First-principles data

Ba₂CuO₃ (space group Immm) | derived from displacements and Berry phases for the dielectric response (r2SCAN+rVV10) | frequency of the softest polar mode: 142 1/cm